Computed values

| Compound | Space group | Case | Functional | Surface ionization energy [eV] |
|---|---|---|---|---|
| MgTl2SiTe4 (100) surface | I-42m, #121 | 8.3 Å film | TM | 5.5 |